Zr₂Zn₂Ga [Cmmm]
functional: DFT-r2SCAN
E_hull: 67 meV per atom
E_coh per atom: 3.88 eV/atom
N(EF): 0.43 per eV per atom
bare Sommerfeld coefficient: 5.05 mJ/(mol K²)
mass density: 7.24 g/cm^3

CuAu4 [C2/m]
functional: DFT-r2SCAN
E_hull: 16 meV per atom
E_coh per atom: 3.53 eV/atom
N(EF): 0.26 per eV per atom
bare Sommerfeld coefficient: 3.10 mJ/(mol K²)
mass density: 17.21 g/cm^3
formation energy with SOC: -0.015 eV/atom